DFT results

| Crystal | Space group | Theory | Result |
|---|---|---|---|
| RuTaTi<sub>2</sub> | Ama2 | DFT (PBEsol) | unit cell volume 251.0 Å³; number of formula units Z 4 |
| HfCrNSe<sub>2</sub> | P2<sub>1</sub>/m | r2SCAN+rVV10 | unit cell volume (20 atoms) 345.4 Å³ |
| ZrY<sub>3</sub>N<sub>4</sub> | C2/m | r2SCAN meta-GGA | unit cell volume 221.3 Å³; number of formula units Z 2 |
| Cd4Zn3S5Te2 | R3m | HSE06 hybrid DFT | volume of the conventional unit cell (hexagonal axes) 1073 Å³; number of atoms in the cell 42 |
| AgAl | Pmma | SOGGA | volume of the unit cell (Z = 2) 63.72 Å³ |
| VBiF<sub>6</sub> | Fm-3m | PET-OMat-S (machine-learned potential) | conventional cell volume 616.1 Å³; number of atoms in the cell 32 |
| SnPb<sub>5</sub>Te<sub>6</sub> | P-3m1 | GFN1-xTB (tight binding) | cell volume V 351.6 Å³; number of atoms in the cell 12 |
| γ'-MoC | P6<sub>3</sub>/mmc | OFR2 | volume of the conventional unit cell 83.36 Å³; number of formula units Z 4; volume per atom 10.42 Å³ |
| W<sub>5</sub>Ti<sub>3</sub> | Im-3m | EAM (force field) | cell volume (16 atoms) 263.1 Å³; volume per atom 16.44 Å³ |
| Sr4Bi3SbO14 | C2/m | SevenNet-l3i5 (machine-learned potential) | unit cell volume 677.0 Å³; number of atoms in the cell 44; volume per atom 15.39 Å³ |
| 2H-WSe2 | P63/mmc | rVV10 | unit-cell volume 129.2 Å³; number of formula units Z 2 |
| InMgAgS<sub>3</sub> | Cm | r2SCAN meta-GGA | unit cell volume 287.7 Å³; number of atoms in the cell 12 |
| SnLa<sub>2</sub>PbO<sub>6</sub> | R3 | PBEsol+D3 | volume of the unit cell (hexagonal axes, Z = 3) 481.5 Å³; volume per atom 16.05 Å³ |
| Pd<sub>2</sub>VTa<sub>5</sub> | P-4m2 | DFT (PBEsol) | volume of the conventional unit cell (Z = 1) 131.2 Å³; volume per atom 16.39 Å³ |
| Cu2(OH)3Cl | P21/m | r2SCAN+rVV10 | unit-cell volume 192.2 Å³; number of formula units Z 2; volume per atom 10.68 Å³ |
| In<sub>2</sub>Mg<sub>6</sub>Ba | P4/mmm | r2SCAN meta-GGA | unit cell volume 238.8 Å³; number of atoms in the cell 9; volume per atom 26.53 Å³ |
| InGaNAs | R3m | SevenNet-l3i5 (machine-learned potential) | unit cell volume (hexagonal axes) 234.6 Å³; number of formula units Z 3 |
| HfP2S6 | P42/m | r2SCAN+rVV10 | cell volume V 421.4 Å³; number of atoms in the cell 18 |
| Co<sub>14</sub>Ca<sub>2</sub>B | P4<sub>2</sub>/mnm | r2SCAN meta-GGA | unit cell volume (Z = 4) 861.6 Å³ |
| vacancy-ordered double perovskite Cs<sub>2</sub>TeBr<sub>6</sub> | - | PET-OMAD-S (machine-learned potential) | cell volume V (36 atoms) 1290 Å³; volume per atom 35.83 Å³ |
| WTa<sub>2</sub>C<sub>2</sub>Si | I4mm | MS0 | conventional cell volume (Z = 2) 159.4 Å³; volume per atom 13.28 Å³ |
| Si<sub>3</sub>Ge<sub>3</sub>N<sub>8</sub> | R-3m | MACE-MPA-0 (machine-learned potential) | unit-cell volume (hexagonal axes) 386.8 Å³; number of formula units Z 3 |
| Al<sub>2</sub>In<sub>2</sub>As<sub>3</sub>Sb | Amm2 | r2SCAN meta-GGA | cell volume V 433.8 Å³; number of formula units Z 2 |
| Pt<sub>3</sub>Th<sub>3</sub>As<sub>4</sub> | P3m1 | r2SCAN+rVV10 | unit cell volume (10 atoms) 226.8 Å³ |
| MnPt | P4/mmm | PET-OMat (a learned potential that was trained on PBE), at its own relaxed structure and not DFT's | conventional cell volume 29.98 Å³; number of formula units Z 1 |
| Ga2NP | P-4m2 | RPBE | cell volume (Z = 1) 66.68 Å³ |
| Hg<sub>2</sub>ZnMgSTe<sub>3</sub> | Amm2 | PET-MAD-S 1.6 (machine-learned potential) | cell volume V 490.9 Å³; number of atoms in the cell 16 |
| InHf<sub>4</sub>B<sub>2</sub>P | P-6m2 | HSE06 hybrid DFT | volume of the unit cell 141.6 Å³; number of atoms in the cell 8 |
| β-KrF<sub>2</sub> | - | SevenNet-l3i5+D3(BJ) (machine-learned potential) | cell volume 128.5 Å³; number of atoms in the cell 6; volume per atom 21.41 Å³ |
| Al<sub>6</sub>P<sub>2</sub>As<sub>3</sub>Sb | Cm | DFT (PBEsol) | volume of the conventional unit cell (Z = 2) 552.4 Å³; volume per atom 23.02 Å³ |
| Au<sub>3</sub>AgLa<sub>3</sub> | Imm2 | r2SCAN meta-GGA | unit-cell volume 376.3 Å³; number of atoms in the cell 14 |
| langbeinite Tl<sub>2</sub>Cd<sub>2</sub>S<sub>3</sub>O<sub>12</sub> | - | optB86b-vdW | volume of the conventional unit cell 1107 Å³; number of atoms in the cell 76; volume per atom 14.57 Å³ |